Computed values

* MoPd2Pt (space group I4/mmm, tetragonal): r2SCAN Im ε_inter at ħω = 0.5 eV 52, Im ε_inter at ħω = 0.75 eV 56, Im ε_inter at ħω = 1 eV 42, Im ε_inter at ħω = 1.25 eV 48, Im ε_inter at ħω = 1.5 eV 44, Im ε_inter at ħω = 2 eV 46